| Formula | Space group | Functional | Result | observed |
|---|---|---|---|---|
| AlIr2SrTi | No. 119 | DFT-r2SCAN | field gradient Vzz (Sr) 5.24 ×10²¹ V/m²; field gradient's asymmetry (Sr) 0.00; quadrupole coupling size (Sr) 38.7 MHz; highest NQR line (Sr) 6.44 MHz; field gradient Vzz (Ti) 2.53 ×10²¹ V/m²; field gradient's asymmetry (Ti) 0.00 | - |
| CInTi2 MAX phase | - | vdW-DF-cx | bulk modulus 139 GPa | bulk modulus = 148 GPa (MAX phase) |